AgCuIn₂SeSTe₂ (space group #1) was studied in DFT (LDA) (remark: doubtful: it includes the strain energy of another functional's geometry), where its E_mix (ref. AgCuIn₂Se₂Te₂ and AgCuIn₂S₂Te₂, both C2) equals -1.146 meV atom⁻¹.